PBEsol gives GaCdAuTe3 (P1) (remark: doubtful: it relaxed to a cell whose proportions differ from the given one's by over 8%) a conventional cell volume (Z = 1) of 186.6 Å³. PBEsol+D3(BJ) gives NaLi4NBr2 (R-3m) a conventional cell volume (hexagonal axes, 24 atoms) of 376.9 Å³ and a volume per atom of 15.70 Å³. r2SCAN+rVV10 predicts that C22H38F6MnN8O4P (P-1) has a conventional cell volume (80 atoms) of 692.8 Å³. PBEsol gives Na3As (P63/mmc) a conventional cell volume (8 atoms) of 197.8 Å³. PBE+D3(BJ) predicts that SeS2 (C2) (remark: doubtful) has a conventional cell volume (Z = 2) of 139.5 Å³. PBEsol predicts that Al6Ni2WTi3 (P2/m) has a conventional cell volume of 172.4 Å³ and a number of formula units Z of 1. PBE predicts that Hg2MnTe3 (Cm) has a conventional cell volume of 423.7 Å³ and a number of formula units Z of 2. AM05 gives AlCo3Y2 (R-3m) a conventional cell volume (hexagonal axes) of 276.5 Å³ and a number of formula units Z of 3. PBEsol predicts that spinel TiCo2O4 (Fd-3m) has a conventional cell volume of 573.2 Å³, a number of formula units Z of 8 and a volume per atom of 10.24 Å³. LAK predicts that D024 Pd3Zr has a conventional cell volume (16 atoms) of 272.0 Å³. PBE gives CuPt (P-6m2) a conventional cell volume of 28.01 Å³ and a number of atoms in the cell of 2. PBEsol predicts that Nb5N6 (P63/mcm) has a conventional cell volume of 239.4 Å³, a number of atoms in the cell of 22 and a volume per atom of 10.88 Å³.